1. Co1 Pd1 Sb1 in P4/nmm, #129: r²SCAN ρλ figure of merit along the worst transport axis 39.3 ×10⁻¹⁶ Ω m²
2. At1 Ba2 H1 O1 in C2/m, #12: r²SCAN+rVV10 u_rms(H) along a at 298 K 0.179 Å, b-axis RMS displacement of H at 298 K 0.165 Å, root-mean-square displacement of hydrogen along the c axis at 298 K 0.196 Å, u_rms(At) along a at 298 K 0.161 Å, b-axis RMS displacement of At at 298 K 0.134 Å, root-mean-square displacement of astatine along the c axis at 298 K 0.155 Å